Computed values

AgInTeSe in Cc, electrons by r2SCAN+SOC (remark: The undoped crystal's own electrons and holes change the coefficient by 10 μV/K or more up to 10¹⁸ per cm³ at 900 K, and the second set's often at heavier doping and lower temperature too. Those values hang on the gap, and on giving electrons and holes the same relaxation time. r2SCAN usually makes a gap too narrow. HSE06 gives these bands a gap of 0.81 eV) → Seebeck coefficient at 600 K (doping 1e+18 per cm³) -245 μV/K, Seebeck coefficient at 600 K (doping 1e+19 per cm³) -104 μV/K
2H delafossite InCuO2, conduction electrons by r2SCAN+SOC (remark: The undoped crystal's own electrons and holes change the coefficient by 10 μV/K or more up to 10¹⁸ per cm³ at 600 K and up to 10¹⁹ at 900 K, and the second set's often at heavier doping and lower temperature too. Those values hang on the gap, and on giving electrons and holes the same relaxation time. r2SCAN usually makes a gap too narrow. HSE06 gives these bands a gap of 1.68 eV) → Seebeck coefficient at 600 K (doping 1e+18 per cm³) -452 μV/K, Seebeck coefficient at 600 K (doping 1e+19 per cm³) -301 μV/K, Seebeck coefficient at 600 K (doping 1e+20 per cm³) -130 μV/K